[optB88-vdW] Hf3GeSn2 (P3m1) (remark: without LO-TO splitting): highest Γ-point phonon frequency = 208 cm-1